Formula, Space group, System, Theory, Result
Fe2Ba2O5, "Cmcm, orthorhombic", -, r2SCAN+U, crystallographic density D_x 5.60 g cm⁻³
VTiAs2, "P-3m1, trigonal", no spin, r²SCAN, volume per atom 16.6 A^3/atom